4H-SiC (#186), scandium dopant on a silicon site paired with a vanadium dopant on a silicon site by HSE06 => complex binding energy (Fermi energy at the valence band edge, positive if bound) 0.42 eV, complex binding energy (Fermi energy at mid-gap, positive if bound) 0.35 eV, complex binding energy (Fermi energy at the conduction band edge, positive if bound) -0.46 eV, complex binding energy (neutral pair from neutral constituents, positive if bound) 1.45 eV
α-Al2O3 (#167), calcium–vacancy complex (Ca_Al–V_Al) by r²SCAN (remark: Ca_Al–v_Al(+1) can rearrange into a lower defect; a lower state of Ca_Al–v_Al(+1) may be missing; Ca_Al–v_Al can rearrange into a lower defect; the host may rearrange around v_Al(+1); v_Al can rearrange into a lower defect) => complex binding energy ((Ca_Al–V_Al)^• formed from Ca_Al^× + V_Al^•, positive if bound) 1.44 eV
monoclinic ZrO2, fluorine–scandium complex (F_O–Sc_Zr) by HSE06 (remark: the host may rearrange around Sc_Zr(+1)) => complex binding energy (Fermi level at the host's own trapped hole's level, positive if bound) 0.01 eV
bixbyite In2O3 (Ia-3), Si on In's site next to interstitial F by HSE06 (remark: the host may rearrange around Si_In–F_i(+1); Si_In–F_i can rearrange into a lower defect; F_i can rearrange into a lower defect) => complex binding energy ((Si_In–F_i)^• formed from Si_In^• + F_i^×, positive if bound) 1.05 eV
BN (F-43m), S on N's site next to a vacancy of B by HSE06 (remark: v_B(-3) may not be converged) => complex binding energy (Fermi energy at the conduction band edge, positive if bound) 4.39 eV
polar orthorhombic HfO2 (#29), fluorine–lanthanum complex (F_O–La_Hf) by HSE06 (remark: the host may rearrange around F_O–La_Hf(+2); the host may rearrange around La_Hf(+2)) => complex binding energy (Fermi level at the host's own trapped hole's level, positive if bound) 0.02 eV
2H-MoS2, nitrogen–hydrogen complex (N_S–H_i) by HSE06 => complex binding energy (Fermi energy at the valence band edge, positive if bound) 2.58 eV, complex binding energy (Fermi energy at mid-gap, positive if bound) 2.86 eV, complex binding energy (Fermi energy at the conduction band edge, positive if bound) 2.12 eV, complex binding energy (neutral pair from neutral constituents, positive if bound) 3.52 eV
HfZrO4 (#7), vacancy–vacancy complex (V_O–V_Zr), ordered alloy by PBE0 (remark: the host may rearrange around v_O–v_Zr(+1); the host may rearrange around v_Zr(-1); v_Zr can rearrange into a lower defect) => complex binding energy ((V_O–V_Zr)^• formed from V_O^•• + V_Zr′, positive if bound) 1.68 eV
beta-Ga2O3, vacancy–hydrogen complex (V_Ga–H_i) by HSE06 (remark: v_Ga–H_i(+2) can rearrange into a lower defect; the host may rearrange around v_Ga–H_i(+2); v_Ga–H_i can rearrange into a lower defect; v_Ga(+1) can rearrange into a lower defect; the host may rearrange around v_Ga(+1); v_Ga can rearrange into a lower defect) => complex binding energy ((V_Ga–H_i)^•• formed from V_Ga^• + H_i^•, positive if bound) 1.16 eV
InGaZnO4 (P2/m), N on O's site next to a vacancy of O, an ordered alloy by PBE0 (remark: the host may rearrange around N_O–v_O(+7); N_O–v_O(+7) may not be converged; N_O(+5) may not be converged) => complex binding energy ((N_O–V_O)^••••••• formed from N_O^••••• + V_O^••, positive if bound) -1.72 eV
wurtzite GaN, oxygen–fluorine complex (O_N–F_i) by r²SCAN (remark: F_i can rearrange into a lower defect) => complex binding energy ((O_N–F_i)^× formed from O_N^• + F_i′, positive if bound) 0.95 eV
alpha-quartz SiO2 (#154), phosphorus–phosphorus complex (P_Si–P_Si) by HSE06 (remark: the host may rearrange around P_Si–P_Si(0)) => complex binding energy (neutral pair from neutral constituents, positive if bound) 3.07 eV